Simulation summary

GGA-PBEsol gives La4MgPd in F-43m an energy of formation of -0.29 eV/atom.

r2SCAN+rVV10 gives glassy Se92As8 (remark: a learned potential made the glass) a density of 4.21 g/cm³.

r2SCAN meta-GGA gives orthorhombic FeY2C in Immm ((001) biaxial strain, ε_∥ = +1%, ε_⊥ = 0) a density of states within about 0.2 eV of the Fermi level of 0.472 states/eV per atom, a mean Fermi velocity of 3.349 10⁵ m/s, a spin polarisation near the Fermi level of -11.75 % and a largest spin moment on one atom of 1.883 μB.

DFT-LDA predicts that the hexagonal tin(II) bromide(10-10) surface in P6_3/m (14.3-Å-thick slab) has a theoretical smallest direct gap of 2.398 eV. As measured, bulk SnBr2 (Pnma) has a band gap of 3.4 eV.

r2SCAN meta-GGA predicts that HfZr2InB in P4/mmm has a states at Fermi level with spin-orbit coupling of 0.52 per eV per atom.

r2SCAN meta-GGA predicts that cubic lithium antimonide in Fm-3m has a density of 3.36 g/cm³ and an energy above competing phases of 11 meV/atom. Experimentally, it has a density of 3.34 g/cm³ (β, X-ray density).

r2SCAN meta-GGA gives orthorhombic AlRu2Y6 in Immm a theoretical band gap of 0.00 eV.

r2SCAN meta-GGA predicts that trigonal V2O2CN2 in P-3m1 (at a temperature of 300 K) has a lattice thermal conductivity within one 100 nm grain (a) of 8.7 W/(m K), a lattice thermal conductivity within one 100 nm grain (b) of 8.7 W/(m K) and a lattice thermal conductivity within one 100 nm grain (c) of 6.8 W/(m K).

DFT-LDA gives cubic K3SeO4H in P-43m a lowest optical phonon at the zone centre (negative if imaginary) of 67.95 cm⁻¹, a mean electronic relative permittivity of 2.759, a long-wavelength refractive index (mean over directions) of 1.661 and a birefringence (extraordinary less ordinary index) of 0.000.

r2SCAN + SOC gives BeAl2O4 in Pnma a valence spin splitting of 0.00 meV, a valence spin splitting coefficient α of 0.00 eV Å, a conduction spin splitting of 0.00 meV and a conduction spin splitting coefficient α of 0.00 eV Å.

r2SCAN meta-GGA gives tetragonal Al3HfSc12 in P4/mmm a volume of 22.4 Å³/atom.

r2SCAN meta-GGA gives triclinic FeGe4P4 in P1 an electron density of states mass of 0.90 m_e, an effective density of conduction states at 300 K of 2.1e+19 per cm³, a distance to the next conduction band of 0.09 eV, a hole mass of 2.0 m_e, a hole density of states mass of 3.3 m_e and an effective density of valence states at 300 K of 1.5e+20 per cm³.